Within r2SCAN, tetragonal Ir-Zn compound IrZn3 (space group I4/mmm, tetragonal) is found to have an Ir 5d projected DOS at the Fermi level (states/eV per Ir atom) of 0.43 and a Zn 3d projected DOS at the Fermi level (states/eV per Zn atom) of 0.008.

An arsenic vacancy in triclinic As2Se3 (space group P-1, triclinic) (Wyckoff site 2i, x = 0.06, y = 0.13, z = 0.16) was studied in r²SCAN+rVV10 with HSE06 band edges (remark: further charges may be stable; From another starting structure this defect rearranged the whole cell, so a lower form exists, its energies are upper limits, and its levels may be wrong), where its no-phonon line energy for electron trapping by the defect in charge state 0 equals 1.31 eV, its Franck–Condon shift for electron capture at charge 0 equals 0.43 eV, its average phonon energy ⟨ħω⟩ for electron trapping at a defect of charge 0 equals 12 meV, its lower bound on the Huang–Rhys factor S for electron capture in charge state 0 equals 34.9, its classical CC-diagram barrier to nonradiative electron trapping by a defect of charge 0 equals 0.44 eV and its emission maximum assuming radiative electron capture by a center of charge 0 equals 0.87 eV.

tetragonal Au-Ag-In compound Au9AgIn2 (space group I4/mmm, tetragonal) (I4/mmm ordering, 67% unlike pairs) was studied in vdW-DF2 (remark: doubtful: it includes the strain energy of another functional's geometry), where its total-energy difference E − E(ordered P4/mmm) equals -5.033 meV/atom.

triclinic AgCoF6 (silver cobalt fluoride) (space group P-1, triclinic) (300 K) was studied in r²SCAN+U+rVV10, where its cubic anharmonicity of the forces at classical thermal amplitudes as a percentage of the harmonic term equals 20, its percentage contribution of four-phonon processes to the scattering of heat-carrying phonons equals 14 and its coherence contribution to lattice thermal conductivity in percent equals 8.

Hole carriers in tetragonal Ba2SrSc2O6 (barium strontium scandium oxide) (space group I4/mmm, tetragonal) was studied in HSE06 + SOC, where its Seebeck coefficient at 900 K and a carrier concentration of 1e+18 cm⁻³ equals 692 uV/K, its Seebeck coefficient at 900 K and a carrier concentration of 1e+19 cm⁻³ equals 494 uV/K, its Seebeck coefficient at 900 K and a carrier concentration of 1e+20 cm⁻³ equals 300 uV/K and its Seebeck coefficient at 900 K and a carrier concentration of 1e+21 cm⁻³ equals 138 uV/K.

Y5Te8 (space group C2/m) was studied in r²SCAN+rVV10, where its Y 4d projected DOS at the Fermi level (states/eV per Y atom) equals 0.097, its Te 5s projected DOS at the Fermi level (states/eV per Te atom) equals 0.004 and its Te 5p projected DOS at the Fermi level (states/eV per Te atom) equals 0.58.

Within r2SCAN, a dilute Bi solute in YMgAg (space group P-62m) (remark: it replaces Ag) is found to have a solution energy E_sol at solute saturation of -0.01 eV and a volume difference relative to the pure host of 8.7 Å³ per solute atom.

trigonal Mg4Zn4S5Se3 (space group P3m1, trigonal) was studied in PBEsol, where its Debye temperature ΘD from the average sound velocity equals 291.1 K.

Within HSE06, gadolinium substituting for tantalum in Ta28.57O71.43 glass (at.%) (average over sites) (remark: this method missed its lab check; a learned potential made the glass) is found to have a vertical defect level above Ev, charge state -1 to -2 of 3.45 eV and a vertical transition level (-1 → -2), depth below the conduction band minimum of 1.43 eV.

An oxygen vacancy in tetragonal BaLa2In2O7 (barium lanthanum indium oxide) (space group P4_2/mnm, tetragonal) (lattice site 8j, frac. coords. 0.31 0.31 0.29, grown under conditions where the defect forms most readily) was studied in r²SCAN with HSE06 band edges (remark: further charges may be stable), where its defect formation energy at the valence band maximum (q = +2) equals -3.37 eV, its defect formation energy at the valence band maximum (q = +1) equals -0.57 eV and its defect formation energy at the valence band maximum (q = 0) equals 2.73 eV.

KLiTiSe3 (space group C2/c) was studied in r²SCAN+rVV10, where its density-of-states mass of conduction electrons equals 4.2 m_e, its Nc at 300 K equals 2.2e+20 cm⁻³, its E_CB2 − E_CB1 equals 0.41 eV, its hole effective mass mh* equals 0.47 m_e, its mh* (DOS) equals 0.49 m_e and its effective density of states at the valence band edge at 300 K equals 8.5e+18 cm⁻³.

rhombohedral LaAlO3 was studied in HSE06, where its computed band gap equals 5.3 eV. Experiment gives it a band gap of 5.6 eV (perovskite).